Computed values

| formula | space group | functional | remark | result |
|---|---|---|---|---|
| trigonal Zn<sub>3</sub>MgS<sub>4</sub> | P3m1, No. 156 | LDA | - | cell volume 154.2 Å³; number of formula units Z 1 |
| La2Pd4GaGe3 | P-4m2 | r²SCAN | - | cell volume (Z = 1) 194.5 Å³ |
| CaLu2O4 | Cmcm | r²SCAN+D3(BJ) | - | cell volume (Z = 4) 369.2 Å³; volume per atom 13.19 Å³ |
| wurtzite AlSb | - | LAK | - | cell volume 123.1 Å³; number of atoms in the cell 4 |
| trigonal Sn<sub>7</sub>Si<sub>5</sub> | P3m1, No. 156 | PET-OMAD-S (machine-learned potential) | - | cell volume (12 atoms) 335.1 Å³ |
| cubic CdCsCl<sub>3</sub> | Pm-3m, No. 221 | LDA | - | cell volume 133.2 Å³; number of atoms in the cell 5; volume per atom 26.63 Å³ |
| tetragonal Ag<sub>2</sub>BaSe<sub>2</sub> | I4/mmm, No. 139 | PET-OMat-S (machine-learned potential) | - | cell volume (Z = 2) 256.1 Å³ |
| monoclinic Sc<sub>8</sub>P<sub>2</sub>As<sub>2</sub>Bi<sub>3</sub>Sb | C2/m, No. 12 | r²SCAN | - | cell volume (32 atoms) 739.1 Å³ |
| monoclinic HgSrF<sub>4</sub> | C2/c, No. 15 | r²SCAN | - | cell volume (Z = 4) 372.7 Å³ |
| Pt7Mg | Fm-3m | HISS | - | cell volume 478.6 Å³; number of atoms in the cell 32 |
| monoclinic Ga<sub>2</sub>Ta<sub>6</sub>Ge<sub>9</sub>As | C2, No. 5 | LDA | - | cell volume 1112 Å³; number of atoms in the cell 72 |
| triclinic TiSi<sub>2</sub>O<sub>5</sub> | P1, No. 1 | r²SCAN | - | cell volume 211.7 Å³; number of formula units Z 2 |
| tetragonal AgCuCl<sub>2</sub> | P-4m2, No. 115 | r²SCAN | - | cell volume 89.90 Å³; number of atoms in the cell 4 |
| hexagonal CdAg<sub>3</sub> | P6<sub>3</sub>/mmc, No. 194 | GGA-PBEsol | - | cell volume 138.2 Å³; number of formula units Z 2; volume per atom 17.28 Å³ |
| CsBa20O20 | Cmmm | r²SCAN+rVV10 | - | cell volume 1897 Å³; number of atoms in the cell 82 |
| hexagonal MoNiP<sub>2</sub> | P6<sub>3</sub>/mmc, No. 194 | r²SCAN | - | cell volume 107.0 Å³; number of formula units Z 2 |
| triclinic SnAl<sub>2</sub>Si<sub>3</sub>O<sub>11</sub> | P1, No. 1 | SevenNet-l3i5+D3(BJ) (machine-learned potential) | - | cell volume (17 atoms) 231.7 Å³ |
| tetragonal Al<sub>5</sub>Ni<sub>2</sub>Ti | I4/mmm, No. 139 | MEAM (force field) | doubtful: it relaxed to a cell whose proportions differ from the given one's by over 8% | cell volume (Z = 2) 227.1 Å³; volume per atom 14.19 Å³ |
| orthorhombic CsNC | Amm2, No. 38 | r²SCAN | - | cell volume 153.6 Å³; number of formula units Z 2; volume per atom 25.59 Å³ |
| monoclinic Al<sub>3</sub>Cu | C2/c, No. 15 | N12 | - | cell volume (16 atoms) 232.9 Å³ |
| orthorhombic LiI·H<sub>2</sub>O | Pmma, No. 51 | r²SCAN+rVV10 | - | cell volume 151.4 Å³; number of formula units Z 2 |
| Ca3Sc2HfAs6 | C2/m | r²SCAN | - | cell volume 555.4 Å³; number of atoms in the cell 24 |
| rhombohedral NiTlP<sub>3</sub>O<sub>9</sub> | R3, No. 146 | r²SCAN+U | - | cell volume (hexagonal axes, 42 atoms) 641.8 Å³ |
| cubic TaZrK<sub>2</sub>C<sub>6</sub> | Fm-3m, No. 225 | GGA-PBEsol | - | cell volume 647.3 Å³; number of formula units Z 4 |